| crystal | symmetry | case | theory | remark | result |
|---|---|---|---|---|---|
| Ag2SeO4 | Fddd | p-type carriers | r2SCAN with spin–orbit coupling | The undoped crystal's own electrons and holes change the coefficient by 10 μV/K or more up to 10¹⁸ per cm³ at 600 K and up to 10¹⁹ at 900 K, and the second set's often at heavier doping and lower temperature too. Those values, of which some even have their sign reversed, hang on the gap, and on giving electrons and holes the same relaxation time. r2SCAN usually makes a gap too narrow. HSE06 gives these bands a gap of 2.16 eV | absolute Seebeck coefficient S(T = 600 K) at doping level N = 1e+18 cm⁻³ 785 μV K⁻¹; absolute Seebeck coefficient S(T = 600 K) at doping level N = 1e+19 cm⁻³ 623 μV K⁻¹; absolute Seebeck coefficient S(T = 600 K) at doping level N = 1e+20 cm⁻³ 424 μV K⁻¹; absolute Seebeck coefficient S(T = 600 K) at doping level N = 1e+21 cm⁻³ 226 μV K⁻¹ |
| antiperovskite Ni3InN | - | conduction electrons | r2SCAN with spin–orbit coupling | The undoped crystal's own electrons and holes change the coefficient by 10 μV/K or more up to 10²¹ per cm³ at 300 K, up to 10²¹ at 600 K and up to 10²¹ at 900 K, and the second set's often at heavier doping and lower temperature too. Those values, of which some even have their sign reversed, hang on the overlap, and on giving electrons and holes the same relaxation time. r2SCAN can close a real gap. HSE06 gives these bands no gap | absolute Seebeck coefficient S(T = 600 K) at doping level N = 1e+18 cm⁻³ 13 μV K⁻¹; absolute Seebeck coefficient S(T = 600 K) at doping level N = 1e+19 cm⁻³ 13 μV K⁻¹; absolute Seebeck coefficient S(T = 600 K) at doping level N = 1e+20 cm⁻³ 13 μV K⁻¹; absolute Seebeck coefficient S(T = 600 K) at doping level N = 1e+21 cm⁻³ 10 μV K⁻¹ |
| InAlSeS2 | Cmc2_1 | conduction electrons | r2SCAN with spin–orbit coupling | - | absolute Seebeck coefficient S(T = 600 K) at doping level N = 1e+18 cm⁻³ -463 μV K⁻¹; absolute Seebeck coefficient S(T = 600 K) at doping level N = 1e+19 cm⁻³ -274 μV K⁻¹; absolute Seebeck coefficient S(T = 600 K) at doping level N = 1e+20 cm⁻³ -145 μV K⁻¹; absolute Seebeck coefficient S(T = 600 K) at doping level N = 1e+21 cm⁻³ -80 μV K⁻¹ |
| ordered GeSe0.8S0.2 | C2/m | p-type carriers | HSE06 with spin–orbit coupling | - | absolute Seebeck coefficient S(T = 600 K) at doping level N = 1e+18 cm⁻³ 134 μV K⁻¹; absolute Seebeck coefficient S(T = 600 K) at doping level N = 1e+19 cm⁻³ 159 μV K⁻¹; absolute Seebeck coefficient S(T = 600 K) at doping level N = 1e+20 cm⁻³ 82 μV K⁻¹ |
| pyrite-type NiP2 | - | p-type carriers | HSE06 with spin–orbit coupling | - | absolute Seebeck coefficient S(T = 600 K) at doping level N = 1e+18 cm⁻³ 112 μV K⁻¹; absolute Seebeck coefficient S(T = 600 K) at doping level N = 1e+19 cm⁻³ 117 μV K⁻¹; absolute Seebeck coefficient S(T = 600 K) at doping level N = 1e+20 cm⁻³ 141 μV K⁻¹; absolute Seebeck coefficient S(T = 600 K) at doping level N = 1e+21 cm⁻³ 95 μV K⁻¹ |
| C6H5NO7PbS | P-1 | p-type carriers | HSE06 with spin–orbit coupling | - | absolute Seebeck coefficient S(T = 600 K) at doping level N = 1e+18 cm⁻³ 691 μV K⁻¹; absolute Seebeck coefficient S(T = 600 K) at doping level N = 1e+19 cm⁻³ 492 μV K⁻¹; absolute Seebeck coefficient S(T = 600 K) at doping level N = 1e+20 cm⁻³ 294 μV K⁻¹; absolute Seebeck coefficient S(T = 600 K) at doping level N = 1e+21 cm⁻³ 94 μV K⁻¹ |
| HgCdTe2 | P-4m2 | holes | r2SCAN with spin–orbit coupling | The undoped crystal's own electrons and holes change the coefficient by 10 μV/K or more up to 10¹⁸ per cm³ at 300 K, up to 10¹⁹ at 600 K and up to 10¹⁹ at 900 K, and the second set's often at heavier doping and lower temperature too. Those values, of which some even have their sign reversed, hang on the gap, and on giving electrons and holes the same relaxation time. r2SCAN usually makes a gap too narrow. HSE06 gives these bands a gap of 0.45 eV | absolute Seebeck coefficient S(T = 600 K) at doping level N = 1e+18 cm⁻³ -58 μV K⁻¹; absolute Seebeck coefficient S(T = 600 K) at doping level N = 1e+19 cm⁻³ 220 μV K⁻¹; absolute Seebeck coefficient S(T = 600 K) at doping level N = 1e+20 cm⁻³ 164 μV K⁻¹; absolute Seebeck coefficient S(T = 600 K) at doping level N = 1e+21 cm⁻³ 58 μV K⁻¹ |
| KHgF3 | Pm-3m | electrons | r2SCAN with spin–orbit coupling | The undoped crystal's own electrons and holes change the coefficient by 10 μV/K or more up to 10¹⁸ per cm³ at 900 K, and the second set's often at heavier doping and lower temperature too. Those values hang on the gap, and on giving electrons and holes the same relaxation time. r2SCAN usually makes a gap too narrow. HSE06 gives these bands a gap of 2.16 eV | absolute Seebeck coefficient S(T = 600 K) at doping level N = 1e+18 cm⁻³ -460 μV K⁻¹; absolute Seebeck coefficient S(T = 600 K) at doping level N = 1e+19 cm⁻³ -266 μV K⁻¹; absolute Seebeck coefficient S(T = 600 K) at doping level N = 1e+20 cm⁻³ -100 μV K⁻¹ |
| SrSn2O3 | Pcca | conduction electrons | HSE06 with spin–orbit coupling | - | absolute Seebeck coefficient S(T = 600 K) at doping level N = 1e+18 cm⁻³ -652 μV K⁻¹; absolute Seebeck coefficient S(T = 600 K) at doping level N = 1e+19 cm⁻³ -454 μV K⁻¹; absolute Seebeck coefficient S(T = 600 K) at doping level N = 1e+20 cm⁻³ -259 μV K⁻¹; absolute Seebeck coefficient S(T = 600 K) at doping level N = 1e+21 cm⁻³ -86 μV K⁻¹ |
| CaAl2O4 | P2_1/c | conduction electrons | HSE06 with spin–orbit coupling | - | absolute Seebeck coefficient S(T = 600 K) at doping level N = 1e+18 cm⁻³ -473 μV K⁻¹; absolute Seebeck coefficient S(T = 600 K) at doping level N = 1e+19 cm⁻³ -279 μV K⁻¹; absolute Seebeck coefficient S(T = 600 K) at doping level N = 1e+20 cm⁻³ -110 μV K⁻¹ |
| Bi6GeTe10 | R-3m | conduction electrons | HSE06 with spin–orbit coupling | - | absolute Seebeck coefficient S(T = 600 K) at doping level N = 1e+18 cm⁻³ -9 μV K⁻¹; absolute Seebeck coefficient S(T = 600 K) at doping level N = 1e+19 cm⁻³ -86 μV K⁻¹; absolute Seebeck coefficient S(T = 600 K) at doping level N = 1e+20 cm⁻³ -96 μV K⁻¹ |
| Ba3SeS2 | P-3m1 | conduction electrons | HSE06 with spin–orbit coupling | - | absolute Seebeck coefficient S(T = 600 K) at doping level N = 1e+18 cm⁻³ -588 μV K⁻¹; absolute Seebeck coefficient S(T = 600 K) at doping level N = 1e+19 cm⁻³ -391 μV K⁻¹; absolute Seebeck coefficient S(T = 600 K) at doping level N = 1e+20 cm⁻³ -201 μV K⁻¹; absolute Seebeck coefficient S(T = 600 K) at doping level N = 1e+21 cm⁻³ -63 μV K⁻¹ |